{"compound": "monoclinic hexavanadium tridecaoxide", "space_group": "Cm, no. 8", "measured": "V6O13 (C2/m): formation enthalpy -4420 kJ/mol (298 K)", "method": "r²SCAN", "heat of formation [eV/atom]": -2.5}
{"compound": "trigonal Al2NP", "space_group": "P3m1, no. 156", "method": "PBE", "heat of formation [eV/atom]": -0.7}
{"compound": "tetragonal antiperovskite lithium hydroxide chloride", "method": "vdW-DF-cx", "heat of formation [eV/atom]": -1.7}
{"compound": "monoclinic Cr5Te8", "space_group": "P2/m, no. 10", "method": "r²SCAN", "heat of formation [eV/atom]": -0.4}
{"compound": "CaAl2Si2", "space_group": "P-3m1", "method": "r²SCAN", "heat of formation [eV/atom]": -0.4}
{"compound": "cubic HgZnP", "space_group": "F-43m, no. 216", "method": "r²SCAN", "heat of formation [eV/atom]": 0.3}
{"compound": "MgCoSe2", "space_group": "P-4m2", "method": "r²SCAN", "heat of formation [eV/atom]": -0.9}
{"compound": "orthorhombic FePdF5", "space_group": "C2221, no. 20", "method": "r²SCAN+U", "heat of formation [eV/atom]": -2.1}
{"compound": "orthorhombic TlHgBr3", "space_group": "Pnma, no. 62", "method": "r²SCAN+rVV10", "heat of formation [eV/atom]": -0.7}
{"compound": "hexagonal RbAu2", "space_group": "P6/mmm, no. 191", "method": "r²SCAN", "heat of formation [eV/atom]": -0.2}
{"compound": "monoclinic Na2PtSe2", "space_group": "C2/m, no. 12", "method": "r²SCAN+rVV10", "heat of formation [eV/atom]": -0.9}
{"compound": "NiMoCl6", "space_group": "C2", "method": "r²SCAN+U", "heat of formation [eV/atom]": -1.0}
{"compound": "monoclinic SbSeOF7", "space_group": "P21/m, no. 11", "method": "r²SCAN+D4", "heat of formation [eV/atom]": -2.1}
{"compound": "monoclinic Ni4MnO8", "space_group": "C2/m, no. 12", "method": "r²SCAN", "heat of formation [eV/atom]": -1.2}
{"compound": "orthorhombic TlCuMnO2", "space_group": "Ima2, no. 46", "method": "r²SCAN", "heat of formation [eV/atom]": -1.1}
{"compound": "rhombohedral Ra4AuHg2Tl", "space_group": "R-3m, no. 166", "method": "r²SCAN", "heat of formation [eV/atom]": -0.5}